Q: What does PET-OMat-S (machine-learned potential) give for TaRb3SeTe3 in R3m, no. 160?
A: The unit cell volume (hexagonal axes) is 1052 Å³ and the number of atoms in the cell is 24.

Q: What does MACE-MPA-0 (machine-learned potential) give for Au2SrO2 in I41/amd, no. 141?
A: The cell volume (Z = 4) is 351.1 Å³.

Q: What does PBE+D3(BJ) give for lithium indate (LiInO2) in R-3m, no. 166?
A: The volume of the unit cell (hexagonal axes) is 133.2 Å³ and the number of formula units Z is 3.

Q: What does DFT (PBEsol) give for CrMn4Ta in Amm2, no. 38?
A: The volume of the unit cell is 142.9 Å³ and the number of atoms in the cell is 12.